Calculated properties

r2SCAN run on NbNiSn (P6_3/mmc, No. 194) finished: electrons per atom (filled shells, Nb 4d) = 4.4, band centre from the Fermi level (filled shells, Nb 4d) = -2.56 eV, electrons per atom (filled shells, Ni 3d) = 8.9, band centre from the Fermi level (filled shells, Ni 3d) = -2.16 eV, electrons per atom (filled shells, Sn 5s) = 1.3, band centre from the Fermi level (filled shells, Sn 5s) = -8.75 eV
r2SCAN run on TaMo5 (P2/m), -1% uniaxial strain along [100] finished: lowest optical phonon at the zone centre (negative if imaginary) = 158.5 cm⁻¹
r2SCAN run on Ti2CdC (P63/mmc) finished: reflectance (450 nm) = 46 %, reflectance (550 nm) = 41 %, reflectance (633 nm) = 47 %, reflectance (650 nm) = 49 %
r2SCAN run on La5Co2Cu (I4/mcm, No. 140) finished: field gradient Vzz (Co) = 2.46 ×10²¹ V/m², field gradient's asymmetry (Co) = 0.50, quadrupole coupling size (Co) = 25.0 MHz, highest NQR line (Co) = 5.21 MHz, field gradient Vzz (Cu) = 1.34 ×10²¹ V/m², field gradient's asymmetry (Cu) = 0.40
r2SCAN run on TiPd (P4/nmm) finished: resistivity from phonons at 300 K (in the basal plane) = 21.59 μΩ cm, resistivity from phonons at 300 K (along c) = 38.04 μΩ cm, electron-phonon coupling constant λ = 0.395, electrons' mean free path at 300 K = 5.452 nm
r2SCAN run on K2Nb3SbO11 (P-1, No. 2) finished: theoretical least direct gap = 2.96 eV
r²SCAN+rVV10 run on ScSnSbTe4 (R3m, No. 160), +1% uniaxial strain along [0001] finished: lowest optical phonon at the zone centre (negative if imaginary) = 32.96 cm⁻¹
r2SCAN run on Ca3YRhO6 (R-3c, No. 167) finished: volume = 12.7 Å³/atom
r²SCAN+SOC run on KNaCu2Te2 (P-3m1, No. 164), (11-20) facet, 8.8 Å film (remark: doubtful: it includes the strain energy of another functional's geometry) finished: surface energy = 0.43 J/m2
r²SCAN+rVV10 run on Dy(NO3)3 (P21/c) finished: electrons per atom (filled shells, Dy 5d) = 1.2, band centre from the valence band top (filled shells, Dy 5d) = -4.23 eV, electrons per atom (filled shells, N 2p) = 1.8, band centre from the valence band top (filled shells, N 2p) = -7.56 eV, electrons per atom (filled shells, O 2p) = 4.4, band centre from the valence band top (filled shells, O 2p) = -3.01 eV
r2SCAN run on Sc4W2In3C3 (C2/c, No. 15) finished: states at the Fermi level per eV per atom of its element (Sc 3d) = 0.37, states at the Fermi level per eV per atom of its element (W 5d) = 0.53, states at the Fermi level per eV per atom of its element (In 5s) = 0.046, states at the Fermi level per eV per atom of its element (In 5p) = 0.19, states at the Fermi level per eV per atom of its element (C 2p) = 0.087
r2SCAN run on V2S3 (R-3c), at 4 GPa finished: change in volume = -2.900 %
r²SCAN with HSE06 band edges run on ZnTaO3F (P-1, No. 2), vacancy on the F sublattice (V_F), in the growth that favours it most (remark: further charges may be stable) finished: formation energy with Fermi level at valence band top (charge +1) = -3.10 eV, formation energy with Fermi level at valence band top (charge 0) = 1.91 eV, formation energy with Fermi level at valence band top (charge -1) = 6.09 eV
r2SCAN run on Ta5N6 (P63/mcm) finished: rms displacement along one axis at 0 K (Ta) = 0.026 Å, rms displacement along one axis at 0 K (N) = 0.048 Å
r2SCAN run on AgTi3S6 (R-3, No. 148) finished: interband ε2 (0.5 eV) = 2.2, interband ε2 (0.75 eV) = 1.5, interband ε2 (1 eV) = 5.7, interband ε2 (1.25 eV) = 9.6, interband ε2 (1.5 eV) = 11, interband ε2 (2 eV) = 7.2
r2SCAN run on Ca2Cu4Si3P (P4mm) finished: unscreened plasma energy of free electrons = 4.83 eV, least unscreened plasma energy over polarisations = 4.09 eV, lowest plasmon = 16.17 eV, sunlight absorbed by an opaque piece = 49 %, daylight through a 10 nm film = 37 %, width of hyperbolic range = 0.00 eV
HSE06 run on Tl3InCr2Cl9 (P-3m1, No. 164) finished: sizes of the largest moments within atomic spheres (Cr) = 3.61 μB
r²SCAN+U run on Ce2Hf2O7 (Fd-3m) finished: magnetic moment = 0.18 μB/atom
r²SCAN+rVV10 run on orthorhombic ScGe2(010)/zinc-blende AlSb(100) interface finished: shortest distance across = 2.47 Å, interface dipole = 0.585 eV
r²SCAN+rVV10 run on cubic SrF2(111)/monoclinic ZrS3(001) interface finished: work of separation = 0.295 J/m², shortest distance across = 3.17 Å, interface dipole = 0.390 eV
r²SCAN+rVV10 run on RbGaZrCl6 (P-31c, No. 163) finished: energy above hull = 72 meV/atom, cohesive energy = 3.88 eV/atom, density = 2.65 g/cm³
r2SCAN run on Ta3La/a-HfO2 (remark: a learned potential made the glass) finished: work function of the parted electrode = 2.73 eV, unrelaxed work of separation = 2.41 J/m²
HSE06 run on C14H12Co3N2O12 (P-1, No. 2) finished: theoretical least direct gap = 3.56 eV
a dielectric-dependent hybrid+SOC run on Ca0.5Sr0.5HfO3/SrTi0.25Sn0.75O3 heterojunction on a (001) GdScO3 substrate finished: hole barrier from the first layer into the second = 0.050 eV, theoretical first layer's gap = 6.388 eV, theoretical second layer's gap = 5.310 eV